Simulation summary

DFT-HSE06 gives YScIn2N4 (space group P4mm) (-1% biaxial strain in the (001) plane) (remark: without LO-TO splitting) a top optical phonon of 625 cm-1.
r2SCAN+rVV10 gives C18H14F6N2 (space group P21/c) an energy of formation of -0.36 eV/atom.
DFT-HSE06 predicts that rutile O2V has a sizes of the largest moments within atomic spheres (V) of 0.83 μB.
DFT-HSE06 predicts that CuC12N4H8Br2 (space group P-1) has a calculated least direct gap of 3.33 eV.
r2SCAN+rVV10 predicts that WSe2(0001) deposited on BP(110), coincidence cell 3 has a work of separation of 0.297 J/m², a shortest distance across of 3.44 Å and an interface dipole of -0.102 eV.
vdW-DF2 predicts that Cl2O (space group I41/amd) (at 2 GPa) has a volume of 20.3 Å³/atom.
r2SCAN+rVV10 gives Hf3Se8U (space group C2/m) a sizes of spin moments (with spin-orbit coupling, U) of 1.75 μB.
r2SCAN+rVV10 with HSE06 band edges predicts that a NiS(02-21) contact to SiO2(100) [P41212] (remark: this method failed a lab check: a barrier's change between two metals on one substrate) has an electron barrier of 4.16 eV and a hole barrier of 3.40 eV.